Computed values

r2SCAN+rVV10 predicts that triclinic IrTe2 in P-1 has a conventional cell volume of 365.1 Å³ and a number of atoms in the cell of 15.
rVV10 predicts that rhombohedral SnGeBi$_2$S$_5$ in #160 has a conventional cell volume (hexagonal axes, 27 atoms) of 703.3 Å³.
PET-OMAD-S (machine-learned potential) gives tetragonal LaZnPO in #129 a conventional cell volume of 140.0 Å³ and a number of formula units Z of 2.
GGA-PBEsol predicts that cubic In$_4$P$_3$Bi in #215 has a conventional cell volume of 225.5 Å³, a number of formula units Z of 1 and a volume per atom of 28.19 Å³.
GGA-PBEsol gives trigonal Si$_3$GeSn$_2$ in #156 a conventional cell volume of 148.1 Å³ and a number of atoms in the cell of 6.
r2SCAN+U gives Co4Cr16O39 in Pmm2 a conventional cell volume (Z = 1) of 561.7 Å³ and a volume per atom of 9.520 Å³.
r2SCAN+rVV10 gives Ge2S3Se in Pm a conventional cell volume of 123.9 Å³ and a number of atoms in the cell of 6.
GGA-PBE predicts that cubic In$_4$Sb$_3$P in #215 has a conventional cell volume of 267.6 Å³, a number of formula units Z of 1 and a volume per atom of 33.45 Å³.
PET-OMAD-S (machine-learned potential) gives monoclinic Zr$_2$TiN$_2$ in #12 a conventional cell volume (20 atoms) of 263.9 Å³ and a volume per atom of 13.20 Å³.
r2SCAN+rVV10 predicts that orthorhombic Rb$_5$AmO$_4$ in #59 has a conventional cell volume (Z = 2) of 498.4 Å³ and a volume per atom of 24.92 Å³.
r2SCAN meta-GGA gives cubic RbBaCoH$_6$ in #216 a conventional cell volume (36 atoms) of 504.7 Å³ and a volume per atom of 14.02 Å³.
r2SCAN meta-GGA gives tetragonal CaFe$_4$Al$_8$ in #139 a conventional cell volume (Z = 2) of 385.3 Å³.
SevenNet-0+D3(BJ) (machine-learned potential) gives tetragonal AgZn$_2$InO$_4$ in #121 a conventional cell volume of 225.9 Å³, a number of atoms in the cell of 16 and a volume per atom of 14.12 Å³.
HSE06 hybrid DFT predicts that tetragonal Y$_2$PN$_2$ in #139 has a conventional cell volume of 168.0 Å³ and a number of formula units Z of 2.
DFT-LDA predicts that tetragonal Ta$_4$WV in #123 has a conventional cell volume of 96.69 Å³ and a number of atoms in the cell of 6.
DFT-LDA predicts that monoclinic MgZn$_4$Se$_4$Te in #8 has a conventional cell volume of 473.4 Å³ and a number of formula units Z of 2.
HISS predicts that rhombohedral AlB$_4$Sb$_5$ in #160 has a conventional cell volume (hexagonal axes) of 589.0 Å³, a number of formula units Z of 3 and a volume per atom of 19.63 Å³.
r2SCAN meta-GGA predicts that monoclinic silica (SiO$_2$) in #14 has a conventional cell volume (Z = 8) of 338.6 Å³ and a volume per atom of 14.11 Å³.
PET-MAD-S 1.6 (machine-learned potential) predicts that W2Ga in Fmmm has a conventional cell volume (Z = 4) of 185.5 Å³.
r2SCAN+U gives tetragonal SrMg$_6$MnO$_8$ in #123 a conventional cell volume (16 atoms) of 173.8 Å³ and a volume per atom of 10.86 Å³.
GGA-PBEsol gives monoclinic MgZn$_3$Ge$_4$O$_{12}$ in #5 a conventional cell volume (40 atoms) of 444.9 Å³.
AM05 predicts that rhombohedral Cd$_2$SSe in #160 has a conventional cell volume (hexagonal axes) of 321.0 Å³ and a number of atoms in the cell of 12.
DFT-LDA gives Ca2Cu2BiSb in P-4m2 a conventional cell volume (Z = 2) of 265.2 Å³.
GGA-PBE predicts that YFeB4 in Pbam has a conventional cell volume of 226.3 Å³ and a number of formula units Z of 4.